orthorhombic AgNi3 [#25] by EAM (force field) → unit-cell volume 51.76 Å³, number of atoms in the cell 4
orthorhombic Cs2GeP2 [#72] by GGA-PBE → unit-cell volume (Z = 4) 712.6 Å³, volume per atom 35.63 Å³
CuH4BiO4 [P2/m] by PBE+D3(BJ) → unit-cell volume (10 atoms) 100.8 Å³
monoclinic CoCuGa [#10] by r²SCAN → unit-cell volume (Z = 8) 279.6 Å³
InScB2N4 [P3m1] by MACE-MPA-0 (machine-learned potential) → unit-cell volume 80.91 Å³, number of formula units Z 1
tetragonal F4Fr2Sr [#139] by r²SCAN → unit-cell volume 346.1 Å³, number of formula units Z 2
tetragonal Ag3AuHg8Ti4 [#139] by MACE-MPA-0 (machine-learned potential) → unit-cell volume (Z = 2) 632.5 Å³, volume per atom 19.77 Å³
rhombohedral Fe3Y [#166] by MACE-MPA-0 (a learned potential that was trained on PBE), at its own relaxed structure and not DFT's → unit-cell volume (hexagonal axes, Z = 9) 559.8 Å³
fcc Au by r²SCAN → unit-cell volume (4 atoms) 70.25 Å³
orthorhombic FGeHO [#19] by r²SCAN+D4 → unit-cell volume 201.8 Å³, number of atoms in the cell 16, volume per atom 12.61 Å³
monoclinic K2MgMo4O16Zr [#12] by r²SCAN → unit-cell volume (48 atoms) 828.5 Å³
tetragonal Pt26Sc5Te10 [#79] by r²SCAN → unit-cell volume (Z = 2) 1671 Å³